Task: estimate the r2SCAN meta-GGA result for Y5Ru4In in P4/mmm, no. 123 (remark: metallic, and in good metals electrons carry most of the heat).
Answer: bulk over shear modulus 2.29, longitudinal sound speed 4.52 km/s, transverse sound speed 2.37 km/s, mean sound speed 2.66 km/s, Debye temperature 287 K and minimum lattice thermal conductivity 0.68 W/(m K)